Simulation summary

We ran DFT-r2SCAN on In2NTi6 in P-3m1, No. 164 (at a pressure of 1.5 GPa) and found that its volumetric strain is -1.150 %. When Cu2MnNi5 in I4/mmm, No. 139 (at a pressure of 4 GPa) is calculated with DFT-PBEsol, the volumetric strain is -2.001 %. We ran DFT-PBEsol on IrNi5 in P-62m, No. 189 (at a pressure of 4 GPa) and found that its volumetric strain is -1.553 %. We ran HSE06+D3 on CCl3F3Si in C2/m, No. 12 (at a pressure of 2 GPa) (remark: doubtful: two programs disagree under rVV10) and found that its volumetric strain is -15.99 %.